DFT results

r2SCAN run on CuAu-I-type platinum manganese finished: Raman efficiency (strongest line) = 0 ×10⁻⁹ per cm per sr, total Raman scattering efficiency = 0 ×10⁻⁹ per cm per sr
r²SCAN+rVV10 with HSE06 band edges run on monoclinic Mg3TeSe2 (space group Cc), point defect H_i, in the growth environment that most promotes this defect finished: formation energy in the +1 charge state with the Fermi level at the valence band maximum = 0.55 eV, formation energy in the -1 charge state with the Fermi level at the valence band maximum = 3.50 eV
r²SCAN+rVV10 run on tetragonal BaAgBi2 (space group P4/nmm) finished: zz component of the Ag electric-field-gradient tensor in its principal axis system = 1.38 ×10²¹ V/m², (Vxx − Vyy)/Vzz at the Ag site = 0.00
r²SCAN+rVV10 with HSE06 band edges run on tetragonal Ag2InAlSe4 (space group I-4), point defect Ag_In, in the growth environment that most promotes this defect (remark: further charges may be stable) finished: formation energy in the -1 charge state with the Fermi level at the valence band maximum = 1.82 eV, formation energy in the -2 charge state with the Fermi level at the valence band maximum = 3.01 eV